Simulation summary

compound  symmetry  method  strongest IR peak position [cm⁻¹]  IR intensity of the most intense mode [km/mol]  total integrated IR intensity [km/mol]  highest infrared-active longitudinal optical mode frequency [cm⁻¹]
diindium trisulfide (In2S3)  P61, hexagonal  r2SCAN+rVV10 and r2SCAN  276  394  1608  361
Sr2SiSe2S2  P21/m, monoclinic  r2SCAN+rVV10 and r2SCAN  440  441  2050  543
BaMg5Bi4  P-3m1  r2SCAN+rVV10 and r2SCAN  195  1115  3456  242
BaCa2Ge3O9  P-1, triclinic  r²SCAN  773  1009  8166  880
Cu2Co(AsO4)2  P-1, triclinic  r2SCAN+U and HSE06  702  1566  7157  927
yttrium chromate(V) (YCrO4)  I4122, tetragonal  r2SCAN+U and HSE06  763  2187  5989  946
Rb2Ca2Si3O9  Pc, monoclinic  r²SCAN  936  1096  9592  1089
Na2Se2O7  P-1, triclinic  r²SCAN  646  625  3556  999
Ba3AgSbO6  R-3c, rhombohedral  r²SCAN  336  1695  7052  590
Hf3SnO8  P2, monoclinic  r²SCAN  504  2059  12826  774
C7H5KO5S  P-1, triclinic  r2SCAN+rVV10 and r2SCAN  3077  3926  9071  3211
AgMgPt2O6  Cmmm  r2SCAN and HSE06  565  1868  4751  703
K2UGeO6  P42/m  r²SCAN  688  1967  6911  870
ZnBeS2  I-42d  r²SCAN  535  851  1787  595
Hg2GeO4  Fddd, orthorhombic  r²SCAN  706  1352  3876  797
WO(P2O7)  C2/m, monoclinic  r2SCAN+rVV10 and r2SCAN  948  3190  13833  1373
SnCO3  Pnma  r2SCAN+rVV10 and r2SCAN  1499  1969  4129  1608
Y4MgMn3O12  P-1, triclinic  r2SCAN+U and HSE06  449  2287  17888  718
Ag2Ga2Se3S  C2, monoclinic  r²SCAN  338  408  1605  362
copper(II) hexafluorotitanate (CuTiF6)  P-1, triclinic  r2SCAN and HSE06  515  1099  3933  756
Mg14CdZnO16  P4/mmm  r²SCAN  350  5849  19377  709
ZnFeF4  Cmmm, orthorhombic  r2SCAN+U and HSE06  287  400  1393  538
LiSr3Be3(BO3)3F4  R3m, rhombohedral  r²SCAN  1267  5252  14320  1386
NH4AlF4  P42/mbc  r2SCAN+rVV10 and r2SCAN  3288  1940  5161  3361
BaLaInO4  P21/c  r²SCAN  263  1287  5559  647
LaTeF  P63/mmc  r²SCAN  243  577  1139  305
TeSO4  Cc, monoclinic  r²SCAN  596  1109  6771  1086
marcasite iron ditelluride  -  r²SCAN  268  484  1571  307
BaSnTe2  P21/c  r2SCAN+rVV10 and r2SCAN  116  93.7  650  158
KZn4Sb3O12  R3, rhombohedral  r²SCAN  517  2017  11725  722
BaSrMgSbP  Cmc21, orthorhombic  r2SCAN+rVV10 and r2SCAN  281  475  1907  316
manganese hexafluorozirconate (MnZrF6)  R-3, rhombohedral  r2SCAN+U and HSE06  490  1448  2986  635